First-principles data

Y2HfRh3 in P-3m1 by r2SCAN meta-GGA => E_f -0.86 eV/atom
Mg3RuAu2 in P4/mmm by r2SCAN meta-GGA => cell volume per atom 16.5 Å3/atom
Ca2LaNbO6 in Pc, Ce substituting for Ca, site 2a at 0.23 0.25 0.75 by r2SCAN with HSE06 band edges (remark: further charges may be stable) => trap level E_t − E_v (+2/+1) 3.49 eV, trap depth E_c − E_t (+2/+1) 1.61 eV
C8H7CuO2S in Pc, electrons in the conduction band by r2SCAN+SOC (remark: The undoped crystal's own electrons and holes change the coefficient by 10 μV/K or more up to 10¹⁸ per cm³ at 900 K, and the second set's often at heavier doping and lower temperature too. Those values hang on the gap, and on giving electrons and holes the same relaxation time. r2SCAN usually makes a gap too narrow. HSE06 gives these bands a gap of 2.22 eV) => Seebeck coefficient S at T = 900 K and doping concentration 1e+18 cm⁻³ -655 μV/K, Seebeck coefficient S at T = 900 K and doping concentration 1e+19 cm⁻³ -467 μV/K, Seebeck coefficient S at T = 900 K and doping concentration 1e+20 cm⁻³ -274 μV/K, Seebeck coefficient S at T = 900 K and doping concentration 1e+21 cm⁻³ -115 μV/K